Simulation summary

RhCu₂Zn₄ (space group #65) by DFT (r2SCAN) (remark: metallic, and in good metals electrons carry most of the heat) => B/G 2.96, longitudinal wave velocity 4.70 km s⁻¹, shear wave velocity 2.27 km s⁻¹, average elastic wave velocity vm 2.55 km s⁻¹, TD 315 K, minimal lattice thermal conductivity (k_min) 0.89 W/(m K)
Sc₂(SeO₃)₃·3H₂O (space group #161) by DFT (r2SCAN) => centre of the most intense infrared absorption band 3384 cm^-1, highest infrared intensity among the vibrational modes 2566 km/mol, IR intensity summed over all modes 19162 km/mol, ωLO,max 3654 cm^-1
LiSmEuS₃ (space group #12) by DFT (r2SCAN) => NN Li–S separation 2.48 Å, NN Sm–S separation 2.75 Å, NN Eu–S separation 2.97 Å
Ti₂NbAl₉ (space group #12), (001) plane strained biaxially by +3% by PET-MAD-S 1.6 (machine-learned potential) => average volume per atom 16.3 Å³ per atom
Ag(100)/RuSi(100) interface by r2SCAN+rVV10 (remark: this method failed a lab check: work of separation) => ideal work of separation (W_sep) 2.31 J m-2
Ca₂Pd₃Cu (space group #166) by DFT (r2SCAN) (remark: metallic, and in good metals electrons carry most of the heat) => electronic part of the thermal conductivity at room temperature derived from the electrical resistivity via the W–F law 73 W/(m K), B/G 2.48, longitudinal wave velocity 4.62 km s⁻¹, shear wave velocity 2.37 km s⁻¹, average elastic wave velocity vm 2.65 km s⁻¹, TD 300 K, minimal lattice thermal conductivity (k_min) 0.75 W/(m K)
C₁₂H₈Cl₃NO₂S (space group #2) by r2SCAN+rVV10 => E_above_hull 303 meV per atom, cohesive energy (E_coh) 4.92 eV/atom, crystal density 1.71 g/cm^3
MnFeCd (space group #62) by DFT (r2SCAN) => B0 96 GPa
Hf₁₀TaNbSi₂₀As₄(100) surface (space group #2) by RPBE => RPBE-calculated hydrogen adsorption energy ΔE_H* 0.02 eV, energy of adsorption of OH (GGA-RPBE) 0.52 eV, energy of adsorption of H minus that of OH using the Hammer–Hansen–Nørskov revised PBE (RPBE) functional -0.50 eV
RhZnCu₄ (space group #216) by DFT (PBEsol) => B0 170 GPa
Hf₄Ir₇Si₆ (space group #229) by DFT (r2SCAN) => optical dielectric constant (real part, 633 nm) 21, absorptive part ε2 of the complex permittivity for 633 nm light 13
CrTa2Se4 (space group C2/m) by DFT (r2SCAN) (remark: metallic, and in good metals electrons carry most of the heat) => B/G 1.77, longitudinal wave velocity 4.07 km s⁻¹, shear wave velocity 2.31 km s⁻¹, average elastic wave velocity vm 2.57 km s⁻¹, TD 283 K, minimal lattice thermal conductivity (k_min) 0.66 W/(m K)
Ag2CdSiTe2Se2 (space group C2), Se vacancy by r2SCAN+rVV10 with HSE06 band edges => E_ZPL (hole capture, initial charge -1) 1.09 eV, reorganization energy for hole capture by the q = -1 defect 0.22 eV, mean phonon energy ħω for hole capture at q = -1 17 meV, classical energy barrier for hole capture by multiphonon emission at charge -1 0.89 eV, PL peak position for radiative hole capture by the -1 charge state 0.88 eV, emission FWHM at room temperature for hole capture in charge state -1 0.25 eV
CuHfF₆ (space group #12) by DFT (r2SCAN) => E_above_hull 47 meV per atom, cohesive energy (E_coh) 5.13 eV/atom, crystal density 4.72 g/cm^3, formation energy per atom including spin-orbit coupling -3.186 eV/atom
KAgO₂ (space group #47) by DFT (r2SCAN) => theoretical VBM–CBM gap 0.95 eV
BaCoNb₂O₈ (space group #2) by r2SCAN+U => B0 46 GPa
Na₂LaYS₄ (space group #10) by DFT (r2SCAN) => mean Bader basin volume V_Bader of Na 9.6 Å^3, mean Bader basin volume V_Bader of La 20.7 Å^3, mean Bader basin volume V_Bader of Y 14.7 Å^3, mean Bader basin volume V_Bader of S 34.6 Å^3
Cu2MnCr3Se8 (space group R-3m) by DFT (r2SCAN) => phonon cutoff frequency 286 cm^-1, average phonon frequency 171 cm^-1, Debye temp. (from avg. phonon frequency) 327 K, width of the largest phonon bandgap 0 cm^-1, zero-point vibrational energy 31.7 meV per atom, gravimetric heat capacity at constant volume (298 K) 0.338 kJ/(kg K)
chalcopyrite CuInSe2 (space group I-42d), interstitial S by r2SCAN, against HSE06's band edges => EC − ED 0.50 eV, depth of the defect's deepest level from the nearer band edge 0.25 eV
Sr₃Ga₂ (space group #139) by r2SCAN+rVV10 => magnetic moment 0.00 μ_B/atom
AsSe₂ (space group #12), two-dimensional structure, 2-layer by r2SCAN+rVV10 => cleavage energy 0.34 J m-2
C₁₇H₁₆O₃S (space group #2) by r2SCAN+rVV10 => Vzz(S) 1.23 ×10²¹ V/m², S quadrupolar asymmetry parameter ηQ 0.71, modulus of the sulfur nuclear quadrupole coupling e²Qq/h 2.06 MHz, maximum sulfur nuclear quadrupole resonance (NQR) frequency 1.11 MHz
CaZn₂CoTe₄ (space group #2) by DFT (r2SCAN) => crystal density 5.41 g/cm^3, energy above the convex hull of competing phases 97 meV per atom, cohesive energy (E_coh) 3.05 eV/atom
α-Bi₄(P₂Se₆)₃ by r2SCAN+rVV10 => E_above_hull 0.0 meV per atom, cohesive energy (E_coh) 3.11 eV/atom, crystal density 5.39 g/cm^3, formation energy per atom including spin-orbit coupling -0.208 eV/atom